1. AlHf₂Mn₂N₅ (R3m, No. 160): r2SCAN meta-GGA total spin moment per formula unit 0.00 μB
2. MAB phase AlB₂Mo₂ (Cmmm, No. 65): r2SCAN meta-GGA magnetic moment per formula unit 0.00 μB
3. MnSn₂ (I4/mcm, No. 140): r2SCAN meta-GGA total spin moment 0.00 μB/formula unit
4. GaGe₂Ni₉ (P4/mmm, No. 123): r2SCAN meta-GGA total magnetic moment 1.44 μB/formula unit
5. Co3Cu2Si (P4332): DFT (PBE) (remark: another spin order may be lower) total moment μ_tot 3.6 μB per formula unit
6. LuMn₂O₆ (P3̄1m, No. 162): r2SCAN meta-GGA (remark: another spin order may be lower) net moment per formula unit 5.00 μB
7. Yb3Cu3(TeO3)4Cl6 (P2/c): r2SCAN+rVV10 total moment μ_tot 0.00 μB per formula unit
8. CrN (R3̄m, No. 166): DFT (PBE) magnetic moment 0.09 μB per formula unit
9. Li2Si2O5 (P21/c): r2SCAN meta-GGA total spin moment 0.00 μB per formula unit
10. B₂NbNi₂V (P2₁/m, No. 11): r2SCAN meta-GGA net moment per formula unit 0.00 μB
11. Nb2Ir3Co3 (Amm2): r2SCAN meta-GGA (remark: other calculations of this phase find no net moment) magnetic moment per formula unit 3.13 μB
12. MnPO3 (C2/m): rSCAN magnetic moment 0.00 μB/formula unit
13. N₃ScTi₂ (P3̄m1, No. 164): r2SCAN meta-GGA total spin moment 0.00 μB/formula unit
14. TiFe4Si3 (P4/mmm): r2SCAN meta-GGA total spin moment 0.00 μB/formula unit
15. MnS₂Zn (P4̄m2, No. 115): r2SCAN meta-GGA total moment μ_tot 0.00 μB per formula unit
16. Co2Pt7 (P-31m): rMS-RPBEl net magnetic moment 5.76 μB/formula unit
17. MnCo5Pt4 (C2): r2SCAN meta-GGA total moment μ_tot 15.18 μB per formula unit
18. AlBCs₂S₄ (Fddd, No. 70): r2SCAN+rVV10 net moment per formula unit 0.00 μB
19. CuHNb₂S₂Se₂ (Pmma, No. 51): HSE06+D3 magnetic moment per formula unit 0.00 μB
20. Fe4Pt3Pd2 (C2/m): HSE12s magnetic moment per formula unit 15.19 μB
21. Cl₃V (R3̄c, No. 167): HSE06 hybrid DFT net moment 2.0 μB/formula unit
22. MnZnGa (Cmcm): r2SCAN meta-GGA magnetic moment 0.00 μB per formula unit
23. double perovskite BiO₆Sr₂Y: r2SCAN meta-GGA magnetic moment per formula unit 0.00 μB
24. L10 CoPt (P4/mmm): vdW-DF net moment 2.30 μB/formula unit
25. Mn3Fe4 (I4/mmm): r2SCAN meta-GGA (remark: the magnetic order is undecided) total magnetic moment 3.80 μB/formula unit
26. Al₄CdSSb₄ (I4̄, No. 82): r2SCAN+rVV10 total magnetic moment per formula unit 0.00 μB
27. Lu₂Re₂Si₄Ti (P2₁/c, No. 14): DFT (PBE) total spin moment 0.00 μB/formula unit
28. AlGa₂Sr₆ (Immm, No. 71): r2SCAN meta-GGA magnetic moment 0.43 μB per formula unit
29. B2 FeRh (Pm3̄m, No. 221): r2SCAN meta-GGA total spin moment 4.41 μB/formula unit
30. Er2AsCl2 (P-3m1): r2SCAN+D4 (remark: 4f moments left out) total spin moment 0.00 μB per formula unit
31. Si₅Ta₃Zn (C2, No. 5): DFT-LDA net magnetic moment 0.00 μB/formula unit
32. F₄MnNa₂ (Fmmm, No. 69): DFT-LDA magnetic moment per formula unit 0.00 μB